Within DFT (r2SCAN), AlCuTeS (space group I2_12_12_1) is found to have a distance to the next valence band of 0.07 eV.
Within r2SCAN+rVV10, C2PN3Cl4 (space group Cmcm) is found to have a distance to the next valence band of 0.00 eV.